DFT results

Within GGA-PBEsol, GaInP2 in Pm is found to have a cell volume V of 362.3 Å³, a number of atoms in the cell of 16 and a volume per atom of 22.64 Å³.
Al5MoNbTi in P4/mmm was studied in revTPSS, where its unit-cell volume equals 125.5 Å³, its number of formula units Z equals 1 and its volume per atom equals 15.69 Å³.
Within r2SCAN meta-GGA, VFe4Ga3 in Fmmm is found to have a cell volume V of 397.8 Å³, a number of formula units Z of 4 and a volume per atom of 12.43 Å³.
Cl2La2SeTe in Pmm2 was studied in HSE06+D3(BJ), where its volume of the conventional unit cell (Z = 1) equals 198.4 Å³ and its volume per atom equals 33.07 Å³.
Within r2SCAN meta-GGA, Mn3SeTe3Zn in P3m1 is found to have a unit cell volume (Z = 1) of 237.8 Å³.
AlVO4 in C2/m was studied in r2SCAN+U, where its unit-cell volume equals 254.6 Å³, its number of atoms in the cell equals 24 and its volume per atom equals 10.61 Å³.
Within DFT-LDA, CHfSiZr in P4/mmm is found to have a unit cell volume (Z = 1) of 61.30 Å³.
Within MACE-MPA-0 (machine-learned potential), Ba2SrRuO6 in R-3 (remark: not the ground state) is found to have a volume of the conventional unit cell (hexagonal axes) of 484.1 Å³ and a number of formula units Z of 3.
CrFO4S in C2/c was studied in r2SCAN+U, where its unit cell volume equals 320.6 Å³ and its number of atoms in the cell equals 28.
Within GGA-PBEsol, AlMgSi2Y in P3m1 is found to have a unit cell volume (Z = 1) of 103.8 Å³.
Cu2SSe3SnZn in P1 was studied in r2SCAN meta-GGA, where its unit cell volume (8 atoms) equals 177.9 Å³ and its volume per atom equals 22.24 Å³.
Within rVV10, SrGa2S4 in Fddd is found to have a volume of the unit cell of 5380 Å³ and a number of formula units Z of 32.